DFT results

MgOSc3 (Pm-3m) was studied in r²SCAN, where its EPC constant λ equals 0.21, its Σλ_ν/λ for the three lowest phonon branches (ν = 1–3) equals 11 %, its superconducting Tc equals 0.00 K, its anisotropic Tc equals 0.00 K, its γ (with electron-phonon mass enhancement) equals 7.3 mJ/(K² mol of formula units) and its N(EF) for both spins equals 0.51 per eV per atom.